We ran PET-OMat-S (machine-learned potential) on tetragonal Ta3NbMo2 (space group P4/mmm) and found that its elastic constant C44 is 36.78 GPa, its Poisson's ratio (Hill average) is 0.393, its longitudinal speed of sound in a polycrystal is 4.500 km/s, its transverse speed of sound in a polycrystal is 1.889 km/s and its elastic Debye temperature is 245.9 K. We ran r2SCAN+rVV10 on a-Sb21Se79 (at.%) and found that its density is 4.80 g/cm³.